| crystal | space group | functional | unit cell volume (48 atoms) [Å³] |
|---|---|---|---|
| WSTe | F-43m | DFT (PBEsol) | 1047 |